formula & symmetry & case & functional & remark & result \\
\hline
Ca$_{3}$Pd$_{4}$In$_{2}$ & C2/m & - & DFT-r2SCAN & - & field gradient Vzz (In) 19.0 ×10²¹ V/m²; field gradient's asymmetry (In) 0.11; quadrupole coupling size (In) 354 MHz; highest NQR line (In) 59.0 MHz \\
Tl$_{4}$WF$_{6}$ & P4/mnc & - & r²SCAN+U & - & nearest neighbours (W–F) 2.08 Å; nearest neighbours (Tl–F) 2.83 Å \\
Ba$_{3}$Mg$_{2}$Bi$_{2}$Sb$_{2}$ & C2/m & - & r²SCAN+rVV10 & - & absorption of a small sphere in water (400 to 700 nm) 7.3 μm²/μm³; absorption of a small sphere in water (700 to 1350 nm) 1.0 μm²/μm³ \\
Ba$_{3}$MnGe$_{2}$O$_{8}$ & P-3m1 & - & r²SCAN+U & - & distance to the next valence band of its spin 0.10 eV \\
ZnN$_{6}$ & C2 & (001) biaxial strain, ε = -2% & mBJ & - & calculated smallest direct gap 4.737 eV \\
FeMg$_{2}$Al$_{3}$Ga$_{3}$ & P-62m & - & MS-B86bl & doubtful: it includes the strain energy of another functional's geometry & energy of formation 0.0 eV/atom \\
TaNb2Te6 & C2/m & - & r²SCAN+rVV10 & - & shear modulus 26 GPa; Young's modulus 64 GPa \\
Ti$_{4}$CrCu$_{3}$ & P4/mmm & - & PET-OMat-S (machine-learned potential) & - & elastic constant C44 41.65 GPa; Poisson's ratio (Hill average) 0.381; longitudinal speed of sound in a polycrystal 5.205 km/s; transverse speed of sound in a polycrystal 2.282 km/s; elastic Debye temperature 315.3 K \\
Li$_{2}$Ta$_{2}$SeTe$_{3}$ & P3m1 & - & DFT-r2SCAN & - & elastic constant C13 32.63 GPa; elastic constant C33 88.43 GPa; elastic constant C44 33.68 GPa; Poisson's ratio (Hill average) 0.228; longitudinal speed of sound in a polycrystal 3.727 km/s; transverse speed of sound in a polycrystal 2.212 km/s \\
Li2Ag3PuO6 & C2/m & - & r²SCAN+U & - & nearest neighbours (Pu–O) 2.01 Å; nearest neighbours (Ag–O) 2.06 Å; nearest neighbours (Li–O) 2.10 Å \\
TeO$_{2}$(110)/cubic ZnS(111)A & - & - & r²SCAN+rVV10 & - & work of separation 1.01 J/m²; shortest distance across 1.88 Å \\
NbFeGe & Pnma & (112)-oriented surface & DFT-r2SCAN & - & work function 4.5 eV \\